DFT results

| compound | symmetry | system | functional | remark | volume [Å3/atom] |
|---|---|---|---|---|---|
| Ge2Si | Imm2, No. 44 | - | TM | doubtful: the cell isn't fully relaxed | 21.5 |
| Ni5Zn2B2 | Cmce | - | r²SCAN | - | 10.1 |
| ordered Ga0.5Al0.5P0.25As0.75 | P3m1, No. 156 | +2% uniaxial strain along [0001] | r²SCAN | - | 22.5 |
| ordered RbAg3Sn0.5Ge0.5 | R3m, No. 160 | - | GGA-PBEsol | - | 25.9 |
| Ba2Mg6AgAl | R-3m, No. 166 | - | r²SCAN | - | 29.7 |
| Al7P4SbAs2 | P1, No. 1 | - | GGA-PBEsol | - | 22.2 |
| ordered Rb0.5Na0.5InBr2 | P2/m, No. 10 | - | r2SCAN+rVV10 | - | 34.4 |
| La8Ti | I4/mmm, No. 139 | - | r²SCAN | - | 34.7 |
| Ag6InO8(NO3) | Fmm2, No. 42 | - | r²SCAN | - | 12.8 |
| VIr2Zn | P4/mmm, No. 123 | - | r²SCAN | - | 13.8 |
| PdInSn | R3m | - | GGA-PBEsol | - | 21.0 |
| ordered chalcopyrite ZnSnP2 | - | +0.8% biaxial strain in the (100) plane | PET-OMat-S+D3(BJ) (machine-learned potential) | - | 22.5 |